First-principles data

compound & space group & system & functional & remark & result & experimental value \\
\hline
Cr$_{3}$TiTe$_{8}$ & R-3m, rhombohedral & - & r2SCAN+rVV10 & - & energy above hull 32 meV/atom; cohesive energy 3.48 eV/atom; states at Fermi level 0.37 per eV per atom; unenhanced Sommerfeld coefficient 10.4 mJ/(mol K²); density 6.28 g/cm³; formation energy with spin-orbit coupling -0.465 eV/atom & - \\
amorphous Ti42N36Zr22 & - & - & r²SCAN & a learned potential made the glass & states at Fermi level 0.59 per eV per atom; bare Sommerfeld coefficient 1.7 ×10⁻⁴ k_B/K per atom & - \\
Hf$_{2}$Ni & I4/mcm, tetragonal & - & PBEsol+DMFT & - & electronic heat capacity coefficient γ 6.144 mJ/(mol K²) & - \\
C49 titanium digermanide (TiGe2) & - & - & r²SCAN & - & energy above hull 39 meV/atom; cohesive energy 4.55 eV/atom; states at Fermi level 0.26 per eV per atom; unenhanced Sommerfeld coefficient 1.86 mJ/(mol K²); density 6.65 g/cm³ & TiGe2 (TiSi2 type, Fddd): density = 6.69 g/cm³ (X-ray) \\
V2MnB2 & P4/mbm & - & r2SCAN, harmonic, at constant volume & - & harmonic heat capacity at 298 K by r2SCAN 89.0 J/(mol K) & - \\
Pt$_{2}$Ge$_{3}$ & R-3c, rhombohedral & - & r²SCAN & - & energy above hull 97 meV/atom; cohesive energy 4.91 eV/atom; states at Fermi level 0.26 per eV per atom; unenhanced Sommerfeld coefficient 3.05 mJ/(mol K²); density 10.72 g/cm³; formation energy with spin-orbit coupling -0.299 eV/atom & - \\
Ba$_{2}$CuN$_{2}$ & I4/mmm, tetragonal & (100) face, d$_{slab}$ = 4.0 Å & PBEsol+DMFT & - & electronic heat capacity coefficient γ 3.355 mJ/(mol K²) & - \\
Ca$_{2}$Ni$_{3}$IrSi$_{4}$ & P-4m2, tetragonal & - & r²SCAN & - & energy above hull 10 meV/atom; cohesive energy 5.13 eV/atom; states at Fermi level 0.36 per eV per atom; unenhanced Sommerfeld coefficient 8.5 mJ/(mol K²); density 6.12 g/cm³; formation energy with spin-orbit coupling -0.732 eV/atom & - \\